Experiment gives LiAlH4 (P21/c) a heat capacity of 83.2 J/(mol K) (single crystal, 298 K).
Q: What does r2SCAN, harmonic, at constant volume give for α-LiAlH4 (P21/c)?
A: The CV(298 K) from r2SCAN harmonic phonons is 76.8 J/(mol K).

Q: What does r2SCAN, harmonic, at constant volume give for La3 O12 Ti4 (Im-3, no. 204)?
A: The CV(298 K) from r2SCAN harmonic phonons is 376 J/(mol K).